First-principles data

Within DFT-r2SCAN, LaY2Au2 (space group P4/mbm) is found to have a formation energy of -0.71 eV atom⁻¹. Within DFT-r2SCAN, the yttrium scandium silicide Y₂Sc₃Si₄ (space group Pnma) is found to have a formation energy of -0.89 eV atom⁻¹. Within DFT (LDA), Al₂BiGa₂P₃ (space group P3m1) (remark: doubtful: it includes the strain energy of another functional's geometry) is found to have a formation energy of -0.31 eV atom⁻¹. C₁₃H₁₅Fe₂O₆PS₂ (space group P-1) was studied in r2SCAN+rVV10, where its formation energy equals -0.38 eV atom⁻¹. Within DFT-r2SCAN, the lanthanum palladium silicide La₂Pd₅Si₂ (space group P4/mmm) is found to have a formation energy of -0.91 eV atom⁻¹. Within r2SCAN+U, the cesium vanadium fluoride Cs₂VF₆ (space group Immm) is found to have a formation energy of -3.18 eV atom⁻¹. the barium silver bismuth selenide BaAgBiSe₃ (space group P2₁/m) was studied in PBEsol+D3(BJ) (remark: doubtful: it includes the strain energy of another functional's geometry), where its formation energy equals -0.84 eV atom⁻¹. NdThCo4 (space group Pmmm) was studied in DFT-r2SCAN, where its formation energy equals -0.05 eV atom⁻¹. the magnesium titanium tantalum nitride Mg₂TiTaN₄ (space group P2/m) was studied in DFT-r2SCAN, where its formation energy equals -1.44 eV atom⁻¹. Ga₂SeTe₂ (space group Cc) was studied in r2SCAN+rVV10, where its formation energy equals -0.48 eV atom⁻¹. Ca2PbS3 (space group P-3m1) was studied in DFT (LDA) (remark: doubtful: it includes the strain energy of another functional's geometry), where its formation energy equals -1.76 eV atom⁻¹. Experimentally, CNb2 (Co2N type) has a formation enthalpy of -44.5 kcal/mol (298 K). α-CNb₂ (space group Pnma) was studied in DFT-HSE06, where its formation energy equals -0.66 eV atom⁻¹. Ba₄STe₃ (space group Pm-3m) was studied in DFT (LDA) (remark: doubtful: it includes the strain energy of another functional's geometry), where its formation energy equals -1.81 eV atom⁻¹. Within DFT-r2SCAN, the calcium lead hafnium oxide CaPbHf₂O₆ (space group Imm2) is found to have a formation energy of -3.18 eV atom⁻¹. Within DFT-r2SCAN, the V-Cr-Mn compound V₅CrMn₆ (space group Immm) is found to have a formation energy of -0.20 eV atom⁻¹. CdRhTe (space group F-43m) was studied in WC, where its formation energy equals -0.21 eV atom⁻¹. verbeekite (PdSe₂) was studied in DFT-HSE06, where its formation energy equals -0.38 eV atom⁻¹. the rubidium copper sulfide RbCu₃S₂ (space group P-3m1) was studied in DFT-r2SCAN, where its formation energy equals -0.61 eV atom⁻¹. Ga4BP5 (space group I-4m2) was studied in DFT-r2SCAN, where its formation energy equals -0.37 eV atom⁻¹. Within DFT-r2SCAN, the calcium titanium germanide CaTiGe₃ (space group P6₃/mmc) is found to have a formation energy of -0.51 eV atom⁻¹. Within r2SCAN+rVV10, MgAlNOF6 (space group Ima2) is found to have a formation energy of -2.87 eV atom⁻¹. Within r2SCAN+D3(BJ), a 2D sheet of CaClO (space group C2/m) (1 layer) is found to have a formation energy of -2.46 eV atom⁻¹. Within DFT-r2SCAN, CaNi2Cu4 (space group I4/mmm) is found to have a formation energy of -0.02 eV atom⁻¹. Within DFT-r2SCAN, SrZnGe2O6 (space group C2/c) is found to have a formation energy of -2.09 eV atom⁻¹. Within r2SCAN+U, FeO₈P₂SrZn (space group P-1) is found to have a formation energy of -2.55 eV atom⁻¹. Within r2SCAN+rVV10, As₂O₄Sr (space group C2) is found to have a formation energy of -2.00 eV atom⁻¹. the lithium hafnium bromide Li₂HfBr₆ (space group P-31m) was studied in vdW-DF, where its formation energy equals -1.86 eV atom⁻¹. GaInPSb (space group I2₁2₁2₁) was studied in DFT-HSE06, where its formation energy equals -0.26 eV atom⁻¹. Within mBEEF, r-BS (space group R-3m) (remark: doubtful: it includes the strain energy of another functional's geometry) is found to have a formation energy of -0.46 eV atom⁻¹. Within DFT-r2SCAN, tetragonal O₄PY is found to have a formation energy of -3.30 eV atom⁻¹. Ag₁₆Se₈Sn₇TaTe₁₆ (space group Pm) was studied in r2SCAN+rVV10, where its formation energy equals -0.15 eV atom⁻¹. Within r2SCAN+rVV10, SSi₃Te₄Y₈ (space group R-3m) is found to have a formation energy of -1.51 eV atom⁻¹.